We ran r2SCAN on monoclinic LiAg5Cl6 (#12) and found that its Li–Cl nearest-neighbor distance is 2.62 Å and its Ag–Cl nearest-neighbor distance is 2.73 Å. When orthorhombic AgAsS (#62) is calculated with r2SCAN, the As–S nearest-neighbor distance is 2.22 Å and the Ag–S nearest-neighbor distance is 2.53 Å. We ran r2SCAN+U on 2H-BaMnO3 (#194) and found that its Mn–O nearest-neighbor distance is 1.90 Å and its Ba–O nearest-neighbor distance is 2.86 Å. We ran r2SCAN on orthorhombic Zr3RhS (#63) and found that its Zr–S nearest-neighbor distance is 2.52 Å and its Zr–Rh nearest-neighbor distance is 2.69 Å. When triclinic KSbH2Br8 (#2) is calculated with r2SCAN+rVV10, the H–Br nearest-neighbor distance is 1.45 Å, the Sb–Br nearest-neighbor distance is 2.57 Å and the K–Br nearest-neighbor distance is 3.26 Å. When monoclinic BaCaSbF7 (#14) is calculated with r2SCAN, the Sb–F nearest-neighbor distance is 1.99 Å, the Ca–F nearest-neighbor distance is 2.26 Å and the Ba–F nearest-neighbor distance is 2.60 Å. We ran r2SCAN+rVV10 on orthorhombic DySI (#59) and found that its Dy–S nearest-neighbor distance is 2.70 Å and its Dy–I nearest-neighbor distance is 3.03 Å. When rhombohedral AgAl (#166) is calculated with r2SCAN, the Ag–Al nearest-neighbor distance is 2.74 Å. We ran r2SCAN+rVV10 on tetragonal C10H8CdN2O4S (#113) and found that its H–C nearest-neighbor distance is 1.08 Å, its N–C nearest-neighbor distance is 1.34 Å, its first-neighbor distance r(C–C) is 1.38 Å, its O–S nearest-neighbor distance is 1.48 Å and its Cd–O nearest-neighbor distance is 2.28 Å. When cubic SrLa7 (#225) is calculated with r2SCAN, the first-neighbor distance r(La–La) is 3.80 Å and the Sr–La nearest-neighbor distance is 3.80 Å. When rhombohedral CsAgPb2Br6 (#146) is calculated with r2SCAN+rVV10, the Ag–Br nearest-neighbor distance is 2.88 Å, the Pb–Br nearest-neighbor distance is 2.95 Å and the Cs–Br nearest-neighbor distance is 3.48 Å. We ran r2SCAN+rVV10 on trigonal SnGeTe3 (#162) and found that its first-neighbor distance r(Ge–Ge) is 2.43 Å, its Ge–Te nearest-neighbor distance is 2.58 Å and its Sn–Te nearest-neighbor distance is 3.09 Å. We ran r2SCAN+rVV10 on monoclinic KNa2GaI4 (#10) and found that its Na–I nearest-neighbor distance is 3.19 Å, its Ga–I nearest-neighbor distance is 3.34 Å and its K–I nearest-neighbor distance is 3.41 Å. When triclinic C15H11NO (#2) is calculated with r2SCAN+rVV10, the H–N nearest-neighbor distance is 1.04 Å, the C–H nearest-neighbor distance is 1.08 Å, the C–O nearest-neighbor distance is 1.24 Å and the first-neighbor distance r(C–C) is 1.36 Å. When orthorhombic Ta2V (#63) is calculated with r2SCAN, the first-neighbor distance r(V–V) is 2.50 Å, the Ta–V nearest-neighbor distance is 2.54 Å and the first-neighbor distance r(Ta–Ta) is 2.68 Å. We ran r2SCAN on orthorhombic YAu7Al5 (#44) and found that its Au–Al nearest-neighbor distance is 2.60 Å and its Y–Au nearest-neighbor distance is 2.85 Å. When monoclinic Ca2RhTiO6 (#14) is calculated with r2SCAN, the Ti–O nearest-neighbor distance is 1.94 Å, the Rh–O nearest-neighbor distance is 1.98 Å and the Ca–O nearest-neighbor distance is 2.33 Å. When orthorhombic RbGdBeS3 (#63) is calculated with r2SCAN+rVV10, the Be–S nearest-neighbor distance is 2.08 Å, the Gd–S nearest-neighbor distance is 2.72 Å and the Rb–S nearest-neighbor distance is 3.35 Å. We ran r2SCAN+U on tetragonal Ba2Cu3CmO6 (#123) and found that its Cu–O nearest-neighbor distance is 1.81 Å, its d_NN(Cm–O) is 2.47 Å and its Ba–O nearest-neighbor distance is 2.79 Å. We ran r2SCAN on orthorhombic Ca2AuSn3 (#69) and found that its Au–Sn nearest-neighbor distance is 2.63 Å and its Ca–Sn nearest-neighbor distance is 3.47 Å. We ran r2SCAN on Ag2Pd(NO2)4 (P21/c) and found that its N–O nearest-neighbor distance is 1.22 Å, its Pd–N nearest-neighbor distance is 2.03 Å and its Ag–O nearest-neighbor distance is 2.34 Å. When monoclinic Ni3Te4Se2 (#12) is calculated with r2SCAN, the Ni–Se nearest-neighbor distance is 2.45 Å and the Ni–Te nearest-neighbor distance is 2.57 Å. When cubic Fr2NaBiBr6 (#225) is calculated with r2SCAN+rVV10, the Bi–Br nearest-neighbor distance is 2.84 Å, the Na–Br nearest-neighbor distance is 2.85 Å and the Fr–Br nearest-neighbor distance is 4.02 Å. When orthorhombic Ni2IrPt5 (#55) is calculated with r2SCAN, the Ni–Pt nearest-neighbor distance is 2.67 Å, the Ir–Pt nearest-neighbor distance is 2.68 Å and the first-neighbor distance r(Pt–Pt) is 2.71 Å.